formula & symmetry & theory & result \\
\hline
rhombohedral Bi2S2Se & R3m & r2SCAN+D4 & volume of the unit cell (hexagonal axes, Z = 3) 409.5 Å³ \\
YCu2Sb2 & Cmcm & r²SCAN & cell volume V 411.6 Å³; number of atoms in the cell 20 \\
GaAlAs2 & C2/m & GGA-PBEsol & unit-cell volume 373.5 Å³; number of formula units Z 4; volume per atom 23.35 Å³ \\
SnTe & R3m & GGA-PBEsol & unit cell volume (hexagonal axes, 6 atoms) 185.3 Å³ \\
cubic PtRu3 & Pm-3m & GGA-PBEsol & unit cell volume 54.84 Å³; number of atoms in the cell 4; volume per atom 13.71 Å³ \\
rock-salt sodium fluoride & - & optB88-vdW & cell volume V (8 atoms) 99.44 Å³; volume per atom 12.43 Å³ \\
monoclinic NaS2SeTl & Cc & PET-MAD-S 1.6 (machine-learned potential) & unit cell volume (Z = 4) 549.5 Å³ \\
tetragonal KLi2S4Sb & I-42m & mBEEF & cell volume V 392.4 Å³; number of formula units Z 2 \\
naquite (iron monosilicide) & - & r2SCAN+D4 & unit cell volume 84.64 Å³; number of atoms in the cell 8 \\
Rb3LiZn2Mo4O16 & I-42d & r²SCAN & volume of the conventional unit cell 1676 Å³; number of formula units Z 4 \\
orthorhombic CeCsF2Se & Cmcm & r2SCAN+rVV10 & volume of the unit cell (Z = 4) 526.8 Å³; volume per atom 26.34 Å³ \\
monoclinic CdSiTe4Zn & C2 & PET-OMat-S (machine-learned potential) & cell volume 471.1 Å³; number of atoms in the cell 14 \\
TlSe-type thallium indium disulfide & I4/mcm & PET-OMAD-S (machine-learned potential) & unit cell volume (Z = 4) 396.4 Å³; volume per atom 24.78 Å³ \\
Ir2Au & P-3m1 & r²SCAN & unit cell volume 45.72 Å³; number of formula units Z 1 \\
CuAu-ordered copper gallium sulfide & - & r²SCAN & volume of the conventional unit cell (Z = 1) 74.26 Å³ \\
trigonal AlAs5Ga5P & P3m1 & SevenNet-0 (machine-learned potential) & cell volume V 278.9 Å³; number of atoms in the cell 12; volume per atom 23.24 Å³ \\
trigonal I2O24Rb2Sb6W & P-3m1 & HSE06+D3 & conventional cell volume (Z = 1) 497.7 Å³ \\
Ti4TaWAl6 & C2/m & HSE & unit cell volume (24 atoms) 380.4 Å³ \\
hexagonal NaPd2Zn3 & P6/mmm & GGA-PBE & volume of the unit cell (Z = 1) 106.7 Å³ \\
Zn4GeSe5 & I4 & GGA-PBEsol & unit cell volume 400.3 Å³; number of atoms in the cell 20 \\
tetragonal Co2Ga4Mn & P4/mmm & r²SCAN & conventional cell volume 95.62 Å³; number of atoms in the cell 7; volume per atom 13.66 Å³ \\
tetragonal AuFe2MoN & P4/mmm & PET-OMat-S (machine-learned potential) & conventional cell volume 63.49 Å³; number of atoms in the cell 5 \\
orthorhombic SbSeBr (antimony selenobromide) & Pnma & optB86b-vdW & unit cell volume (Z = 4) 345.1 Å³ \\
tetragonal SSe2Sn4Te & P4mm & GGA-PBEsol & unit cell volume (8 atoms) 217.9 Å³ \\